We ran r2SCAN+rVV10 on Ag2 Se5 Ta2 (space group P2_1/c, #14) and found that its conventional cell volume is 809.3 Å³ and its number of atoms in the cell is 36. When InS (indium monosulfide) (space group Fmm2, #42) is calculated with PBEsol+D3(BJ), the unit cell volume (16 atoms) is 397.6 Å³. We ran optPBE-vdW on Ag2CdGeTe2Se2 (space group C2) and found that its unit cell volume (16 atoms) is 487.4 Å³. We ran r2SCAN on Al72 Co1 La23 (space group P-6m2, #187) and found that its cell volume V (Z = 1) is 2123 Å³.